Crystal & Space group & System & Theory & Mean voltage of filling it with Li [V] & Capacity on filling it with Li [mAh/g] \\
\hline
MnF4 & P-421m & element: Li & r2SCAN+U & 5.72 & 100 \\